AlCrS₃ (Pnma); r²SCAN; energy above hull (E_hull): 0.0 meV/atom; cohesive energy of the solid: 4.35 eV/atom; density ρ: 2.82 g/cm³
C₆H₄AgN₅ (P1̄); r2SCAN+rVV10; energy above hull (E_hull): 303 meV/atom; cohesive energy of the solid: 5.02 eV/atom; density ρ: 2.56 g/cm³
NNa₃O₉P₃Ti (P1); r2SCAN+U; energy above hull (E_hull): 0.0 meV/atom; density ρ: 2.82 g/cm³
CaCrF₆ (Fm3̄m); r2SCAN+U; energy above hull (E_hull): 9 meV/atom; density ρ: 2.54 g/cm³
F₈LaNa₂Y (I4̄m2); r²SCAN; energy above hull (E_hull): 26 meV/atom; cohesive energy of the solid: 5.41 eV/atom; density ρ: 4.20 g/cm³
Br₆Cs₂NaTb (Fm3̄m); r2SCAN+rVV10 (remark: 4f levels left out); energy above hull (E_hull): 0.0 meV/atom; density ρ: 4.35 g/cm³
Br₄PbRa (P4/mmm); r2SCAN+rVV10; energy above hull (E_hull): 54 meV/atom; cohesive energy of the solid: 3.51 eV/atom; density ρ: 5.74 g/cm³; formation energy with SOC: -1.674 eV/atom
AsI₆LiRb₂ (I4); r2SCAN+rVV10; energy above hull (E_hull): 31 meV/atom; cohesive energy of the solid: 2.53 eV/atom; density ρ: 4.43 g/cm³; formation energy with SOC: -1.014 eV/atom
FO₂V (P1); r²SCAN; energy above hull (E_hull): 28 meV/atom; cohesive energy of the solid: 5.42 eV/atom; density ρ: 3.40 g/cm³
CuAsSe2 (Pna21); r²SCAN; energy above hull (E_hull): 79 meV/atom; cohesive energy of the solid: 3.05 eV/atom; density ρ: 5.18 g/cm³
F₁₀RbY₃ (P6₃mc); r²SCAN; energy above hull (E_hull): 0.0 meV/atom; cohesive energy of the solid: 5.87 eV/atom; density ρ: 4.63 g/cm³
InPS4 (C2221); r2SCAN+rVV10; energy above hull (E_hull): 37 meV/atom; cohesive energy of the solid: 3.54 eV/atom; density ρ: 3.20 g/cm³ [measured: InPS4 (tetragonal, I-4): density 3.177 g/cm³ (calculated from X-ray cell)]